HfCo2Si2 in I4/mmm by r²SCAN → electrons per atom (filled shells, Hf 5d) 3.1, band centre from the Fermi level (filled shells, Hf 5d) -3.16 eV, electrons per atom (filled shells, Co 3d) 8.0, band centre from the Fermi level (filled shells, Co 3d) -2.32 eV, electrons per atom (filled shells, Si 3p) 3.0, band centre from the Fermi level (filled shells, Si 3p) -4.42 eV
rhombohedral CoCrB2O6 in R-3, #148 by r2SCAN+U → electrons per atom (filled shells, O 2p) 4.9, band centre from the valence band top (filled shells, O 2p) -4.04 eV